We ran r2SCAN+U on Na4Ti2Ta2O11 (R-3m) and found that its E_f is -2.86 eV atom⁻¹.

When SrPbSn intermetallic (C2/m) is calculated with r2SCAN, the E_f is -0.51 eV atom⁻¹.

We ran SevenNet-l3i5 (machine-learned potential) on the platinum bismuth antimonide PtBiSb (R3) and found that its E_f is -0.35 eV atom⁻¹.

When the sodium tin nitride NaSnN (P63mc) is calculated with PBE, the E_f is -0.06 eV atom⁻¹.

When Rb2CaSnF6 (R-3) is calculated with r2SCAN, the E_f is -3.13 eV atom⁻¹.

We ran PBE on rock salt SrSe (Fm-3m) and found that its E_f is -2.07 eV atom⁻¹. Measurements on SrSe (Fm-3m) find a formation enthalpy of -385.8 kJ/mol (298 K).

When the niobium vanadium fluoride NbVF6 (Fm-3m) is calculated with PBE, the E_f is -2.82 eV atom⁻¹.

When Sn4O(PO4)2 (I41/a) is calculated with r2SCAN+rVV10, the E_f is -1.84 eV atom⁻¹.

When the zirconium copper telluride Zr7Cu2Te2 (C2/m) (no spin) is calculated with r2SCAN, the E_f is -0.43 eV atom⁻¹.

We ran PBE on the molybdenum tungsten oxide MoWO6 (P21/m) (2 + 2 superlattice) and found that its E_f is -2.04 eV atom⁻¹.

We ran r2SCAN on the potassium chromium oxide K2CrO4 (C2/m) and found that its E_f is -2.14 eV atom⁻¹. As measured, K2CrO4 (Pnma) has a formation enthalpy of -1403.7 kJ/mol (298 K).

We ran r2SCAN on Ni3Tl2S2 (R-3m) and found that its E_f is -0.34 eV atom⁻¹.